Calculated properties

- Bi2O3(10-1)/Ge4As2Te7(0001) heterointerface: r2SCAN+rVV10 with HSE06 band edges valence band offset of Bi2O3 with respect to Ge4As2Te7 -1.15 eV
- LaOF(100)/InSb(110) heterointerface: r2SCAN+rVV10 with HSE06 band edges valence band offset of LaOF with respect to InSb -2.68 eV, conduction band offset of LaOF with respect to InSb 3.63 eV
- I4/mmm Rb2HgO2(001) on Pa-3 RuS2(100): r2SCAN+rVV10 with HSE06 band edges valence band offset of Rb2HgO2 with respect to RuS2 1.15 eV, conduction band offset of Rb2HgO2 with respect to RuS2 2.80 eV
- SiS2(010)/SrBi2Ta2O9(100) heterointerface: r2SCAN+rVV10 with HSE06 band edges valence band offset of SiS2 with respect to SrBi2Ta2O9 0.968 eV, conduction band offset of SiS2 with respect to SrBi2Ta2O9 1.11 eV
- Li3P(0001)/TeO3(01-12) heterointerface: r2SCAN+rVV10 with HSE06 band edges valence band offset of Li3P with respect to TeO3 3.04 eV, conduction band offset of Li3P with respect to TeO3 1.18 eV
- Pca21 PtGeSe(010) on Pnnm RuAs2(101): r2SCAN+rVV10 with HSE06 band edges valence band offset of PtGeSe with respect to RuAs2 -0.12 eV, conduction band offset of PtGeSe with respect to RuAs2 -0.22 eV
- CuCl(110)/BeSe(110) heterointerface: r2SCAN+rVV10 with HSE06 band edges (remark: this method missed its lab check) valence band offset of CuCl with respect to BeSe -0.04 eV, conduction band offset of CuCl with respect to BeSe -1.02 eV
- I-42d AgInS2(110) on Cmcm InI(111): r2SCAN+rVV10 with HSE06 band edges valence band offset of AgInS2 with respect to InI -0.817 eV, conduction band offset of AgInS2 with respect to InI -0.780 eV
- I-42d CuGaSe2(101) on I-42d ZnSiAs2(101), fit 2: HSE06 (remark: this method missed its lab check) valence band offset of CuGaSe2 with respect to ZnSiAs2 -0.58 eV, conduction band offset of CuGaSe2 with respect to ZnSiAs2 -0.90 eV
- Fd-3m MgIn2S4(100) on P-1 HfZrO4(001) [baddeleyite (001)]: r2SCAN+rVV10 with HSE06 band edges valence band offset of MgIn2S4 with respect to HfZrO4 0.90 eV, conduction band offset of MgIn2S4 with respect to HfZrO4 -1.74 eV
- Cr2O3(0001)/SnSb2Te4(0001) heterointerface: r2SCAN+rVV10 with HSE06 band edges valence band offset of Cr2O3 with respect to SnSb2Te4 -1.62 eV, conduction band offset of Cr2O3 with respect to SnSb2Te4 2.71 eV
- NaInSe2(01-12)/Sb2TeSe2(0001) heterointerface: r2SCAN+rVV10 with HSE06 band edges valence band offset of NaInSe2 with respect to Sb2TeSe2 -1.19 eV
- Cmcm MgTi2O5(001) on Pnma MoO3(100): r2SCAN+rVV10 with HSE06 band edges valence band offset of MgTi2O5 with respect to MoO3 2.29 eV, conduction band offset of MgTi2O5 with respect to MoO3 3.54 eV
- Pnma Sb2Se3(100) on F-43m ErAuSn(110): r2SCAN+rVV10 with HSE06 band edges (remark: 4f levels left out) valence band offset of Sb2Se3 with respect to ErAuSn -1.09 eV, conduction band offset of Sb2Se3 with respect to ErAuSn 0.22 eV
- P21/m V2O5(001) on Pnma CaSc2O4(100): r2SCAN+rVV10 with HSE06 band edges valence band offset of V2O5 with respect to CaSc2O4 -1.82 eV, conduction band offset of V2O5 with respect to CaSc2O4 -4.18 eV
- InGaAs2(112) [zincblende (110)]/AlInAs2(112) [zincblende (110)] heterointerface, fit 2: r2SCAN+rVV10 (remark: not checked against measurements) valence band offset of InGaAs2 with respect to AlInAs2 0.26 eV, conduction band offset of InGaAs2 with respect to AlInAs2 -0.64 eV
- RbLuO2(0001)/BaMgF4(010) heterointerface: r2SCAN+rVV10 with HSE06 band edges valence band offset of RbLuO2 with respect to BaMgF4 7.61 eV, conduction band offset of RbLuO2 with respect to BaMgF4 3.32 eV
- MgTe2(100)/In2O3(100) heterointerface: r2SCAN+rVV10 with HSE06 band edges valence band offset of MgTe2 with respect to In2O3 2.29 eV, conduction band offset of MgTe2 with respect to In2O3 1.43 eV
- MgAl2O4(100)/FeAs2(101) heterointerface: r2SCAN+rVV10 with HSE06 band edges valence band offset of MgAl2O4 with respect to FeAs2 -3.31 eV, conduction band offset of MgAl2O4 with respect to FeAs2 2.64 eV
- Cu2WS4(001)/NdScO3(100) heterointerface: r2SCAN+rVV10 with HSE06 band edges (remark: 4f levels left out) valence band offset of Cu2WS4 with respect to NdScO3 0.65 eV, conduction band offset of Cu2WS4 with respect to NdScO3 -3.17 eV
- cubic C(110)/Cu2GeS3(010) heterointerface: r2SCAN+rVV10 with HSE06 band edges valence band offset of C with respect to Cu2GeS3 -0.99 eV, conduction band offset of C with respect to Cu2GeS3 3.09 eV
- SrTiO3(100)/NdSF(001) heterointerface: r2SCAN+rVV10 with HSE06 band edges (remark: 4f levels left out) valence band offset of SrTiO3 with respect to NdSF 0.231 eV, conduction band offset of SrTiO3 with respect to NdSF 1.51 eV
- R-3m MgB9N(10-11) on P21/m HfS3(001): r2SCAN+rVV10 with HSE06 band edges valence band offset of MgB9N with respect to HfS3 0.61 eV, conduction band offset of MgB9N with respect to HfS3 1.02 eV
- BaTe(100)/ZnO(10-10) heterointerface: r2SCAN+rVV10 with HSE06 band edges valence band offset of BaTe with respect to ZnO 1.59 eV, conduction band offset of BaTe with respect to ZnO 1.11 eV